Simulation summary

We ran r²SCAN on Hf2Ta2C3 (C2/m) and found that its unscreened free-electron (Drude) plasma energy is 3.59 eV, its smallest principal Drude plasma energy ħω_p is 2.81 eV, its lowest bulk plasmon energy is 21.87 eV, its solar absorptance of an opaque sample is 46 %, its luminous transmittance of a 10 nm thick film is 28 % and its width of the hyperbolic region is 0.00 eV.